DFT results

tetragonal FeMn3Al2 (P4/mmm) / MACE-MPA-0 (machine-learned potential) / volume of the unit cell (6 atoms) 73.60 Å³
Pb2Sn2S3Se (Pm) / DFT-PBEsol / volume of the unit cell 202.6 Å³ / number of formula units Z 1 / volume per atom 25.32 Å³
rhombohedral RbRuCl6 (R-3) / r2SCAN+rVV10 / volume of the unit cell (hexagonal axes) 611.8 Å³ / number of atoms in the cell 24
calcite-type LuBO3 / DFT (r2SCAN) / volume of the unit cell (hexagonal axes) 337.8 Å³ / number of atoms in the cell 30 / volume per atom 11.26 Å³
trigonal YNiPuO6 (P-31c) / r2SCAN+U / volume of the unit cell (Z = 2) 234.0 Å³
tetragonal VGe2 (I4/mmm) / r2SCAN+D3(BJ) / volume of the unit cell 85.25 Å³ / number of atoms in the cell 6
Sn4S7Te (R3m) / MACE-MPA-0 (machine-learned potential) / volume of the unit cell (hexagonal axes) 910.5 Å³ / number of formula units Z 3
SrGa4O7 (P63/m) / r2SCANh / volume of the unit cell (24 atoms) 295.2 Å³
Na2InGaTe4 (I-42m) / PET-OMAD-S (machine-learned potential) / volume of the unit cell 570.9 Å³ / number of atoms in the cell 16
tetragonal ZrVTe8 (P422) / SevenNet-l3i5 (machine-learned potential) / volume of the unit cell 320.5 Å³ / number of atoms in the cell 10
tetragonal Tl4HgI6 (P4/mnc) / r2SCAN+rVV10 / volume of the unit cell 813.1 Å³ / number of atoms in the cell 22
LiYRhAs (F-43m) / PET-MAD-S 1.6 (machine-learned potential) / volume of the unit cell (Z = 4) 264.7 Å³ / volume per atom 16.55 Å³
Cs2BrClF12 (R-3) / DFT-PBEsol / volume of the unit cell (hexagonal axes, Z = 3) 860.4 Å³
TiCuAl4 (Cmmm) / DFT (r2SCAN) / volume of the unit cell (12 atoms) 216.2 Å³
SnSi3 (Pmn21) / GFN1-xTB (tight binding) / volume of the unit cell (8 atoms) 193.0 Å³
Li2AgAuS2 (C2/m) / DFT-PBEsol / volume of the unit cell 222.2 Å³ / number of formula units Z 2
trigonal TiO2 (P3_221) / rigid-ion Morse (force field) / volume of the unit cell 172.7 Å³ / number of formula units Z 3
orthorhombic Sr3ZnGa (Cmcm) / r2SCAN+rVV10 / volume of the unit cell (20 atoms) 669.8 Å³ / volume per atom 33.49 Å³
tetragonal Sr2Pd4As3Sb (P-4m2) / DFT (r2SCAN) / volume of the unit cell 208.3 Å³ / number of formula units Z 1
monoclinic Fe8Au (C2/m) / DFT-PBEsol / volume of the unit cell 214.4 Å³ / number of atoms in the cell 18 / volume per atom 11.91 Å³
trigonal MoPtSe2Te2 (P-3m1) / rVV10 / volume of the unit cell (Z = 1) 147.3 Å³
cubic MgMo3Co4Ge4 (P-43m) / r2SCAN+rVV10 / volume of the unit cell 174.8 Å³ / number of formula units Z 1
orthorhombic YAu (Cmcm) / vdW-DF-cx / volume of the unit cell 184.6 Å³ / number of formula units Z 4
lacunar spinel AlV4S8 (F-43m) / vdW-DF-cx / volume of the unit cell 867.9 Å³ / number of formula units Z 4
ScIn3N4 (Pm-3m) / DFT-PBEsol / volume of the unit cell (8 atoms) 97.98 Å³ / volume per atom 12.25 Å³
triclinic Lu3AuO6 (P-1) / r2SCAN+rVV10 / volume of the unit cell (Z = 1) 127.2 Å³
Co(HCO2)2·2H2O (P21/c) / r2SCAN+U / volume of the unit cell 565.2 Å³ / number of atoms in the cell 60
monoclinic KFeGaH6 (C2) / DFT-PBEsol / volume of the unit cell (Z = 2) 185.9 Å³
orthorhombic Ag4InSn (Amm2) / BEEF-vdW / volume of the unit cell (Z = 2) 249.3 Å³
tetragonal ZrNiCuSi2 (I-4m2) / TM / volume of the unit cell 136.9 Å³ / number of formula units Z 2 / volume per atom 13.69 Å³
tetragonal Fe2Ru9Cu (P4/mmm) / DFT (r2SCAN) (remark: doubtful) / volume of the unit cell 159.3 Å³ / number of formula units Z 1
NbAs (P-6m2) / vdW-DF-cx / volume of the unit cell 35.05 Å³ / number of formula units Z 1